Simulation summary

## Sc2Co3Ru (P63/mmc)
r2SCAN results
energy above hull: 6 meV/atom
cohesive energy: 5.07 eV/atom
states at Fermi level: 0.81 per eV per atom
unenhanced Sommerfeld coefficient: 11.46 mJ/(mol K²)
density: 7.10 g/cm³

## Ba4SnTeI2 (P2/m)
r²SCAN+rVV10 results
energy above hull: 13 meV/atom
cohesive energy: 3.83 eV/atom
states at Fermi level: 0.13 per eV per atom
unenhanced Sommerfeld coefficient: 2.40 mJ/(mol K²)
density: 4.82 g/cm³
formation energy with spin-orbit coupling: -1.600 eV/atom

## La3Co2 (R-3c)
r2SCAN results
energy above hull: 153 meV/atom
cohesive energy: 4.16 eV/atom
states at Fermi level: 0.58 per eV per atom
unenhanced Sommerfeld coefficient: 6.85 mJ/(mol K²)
density: 6.63 g/cm³

## Pt12Ga3Ge (P4/mmm)
r2SCAN results
energy above hull: 27 meV/atom
cohesive energy: 5.45 eV/atom
states at Fermi level: 0.53 per eV per atom
unenhanced Sommerfeld coefficient: 20.2 mJ/(mol K²)
density: 18.17 g/cm³
formation energy with spin-orbit coupling: -0.384 eV/atom